I$_4$K$_2$O$_{11}$ (space group C2/c, monoclinic); HSE; cell volume V (Z = 4) 1464 Å³
δ-Al3Ni2 (space group P-3m1); GGA-PBEsol; cell volume V 67.47 Å³; number of formula units Z 1
S$_2$SeZn$_3$ (space group P3m1, trigonal); PET-OMAD-S (machine-learned potential); cell volume V (6 atoms) 121.4 Å³
NbTa2Ru3 (space group Cmmm); HSE; cell volume V (Z = 2) 189.8 Å³
LiSn (space group Fd$\bar{3}$m, cubic); r²SCAN; cell volume V 369.6 Å³; number of formula units Z 8
Cu$_2$MgRh (space group I4/mmm, tetragonal); GGA-PBEsol; cell volume V (Z = 2) 105.9 Å³; volume per atom 13.23 Å³
CuGaO$_3$SSr$_2$ (space group P4/nmm, tetragonal); HSE; cell volume V (Z = 2) 235.2 Å³
Mg2CdZnO4 (space group Cm); GGA-PBE; cell volume V 213.3 Å³; number of formula units Z 2
CsCl-type AlY; GGA-PBEsol; cell volume V (2 atoms) 45.27 Å³
CrCu$_3$Li$_4$O$_8$ (space group R$\bar{3}$m, rhombohedral); r2SCAN+U; cell volume V (hexagonal axes, 48 atoms) 412.8 Å³
GeO$_3$Ti (space group P4mm, tetragonal); GGA-PBE; cell volume V 66.32 Å³; number of formula units Z 1
defect chalcopyrite Ga$_2$HgS$_4$; vdW-DF3-opt2; cell volume V (14 atoms) 315.7 Å³; volume per atom 22.55 Å³
Al$_4$CuIr$_2$ (space group R$\bar{3}$m, rhombohedral); GGA-PBEsol; cell volume V (hexagonal axes, 21 atoms) 306.1 Å³
Cu$_2$GeTe$_4$Tl$_2$ (space group Fmm2, orthorhombic); r2SCAN+rVV10; cell volume V (Z = 4) 980.6 Å³
ordered AgAlTe$_{1.5}$S$_{0.5}$ (space group C2, monoclinic); r2SCAN+rVV10; cell volume V (16 atoms) 441.9 Å³; volume per atom 27.62 Å³
As$_2$BGa (space group P$\bar{4}$m2, tetragonal); MACE-MPA-0 (machine-learned potential); cell volume V 74.12 Å³; number of formula units Z 1; volume per atom 18.53 Å³
LuOsSi$_3$ (space group I4mm, tetragonal); HSE; cell volume V (Z = 2) 167.7 Å³
Ni$_2$Sc$_2$Zn (space group Immm, orthorhombic); r²SCAN; cell volume V (Z = 2) 156.5 Å³; volume per atom 15.65 Å³
Cs$_2$I$_6$Sn double perovskite; GGA-PBE; cell volume V 1747 Å³; number of formula units Z 4
Cd$_7$LuNi (space group Cmcm, orthorhombic); r²SCAN; cell volume V 731.5 Å³; number of atoms in the cell 36
Nb2Ge3 (space group I4/mmm); LDA; cell volume V 157.8 Å³; number of formula units Z 2; volume per atom 15.78 Å³
purple plague (AuAl2) (space group Fm-3m); GGA-PBEsol; cell volume V 216.2 Å³; number of formula units Z 4
AlCSiY$_2$ (space group P2$_1$/m, monoclinic); r²SCAN; cell volume V 196.1 Å³; number of atoms in the cell 10
low clinoenstatite MgO$_3$Si; r²SCAN; cell volume V (Z = 8) 415.2 Å³